Computed values

Task: estimate the r²SCAN+U+rVV10 result for Mg5MnCl12 (space group C2/m).
Answer: unit cell volume (Z = 2) 800.3 Å³

Task: estimate the PET-OMAD-S (machine-learned potential) result for BaTa2O6 (space group P-31m).
Answer: unit cell volume 139.2 Å³ and number of formula units Z 1

Task: estimate the GGA-PBEsol result for NbNi4 (space group I4/m).
Answer: unit cell volume 116.3 Å³ and number of formula units Z 2

Q: What does r2SCAN meta-GGA give for LuAuCd (space group P-62m)?
A: The unit cell volume (Z = 3) is 194.4 Å³.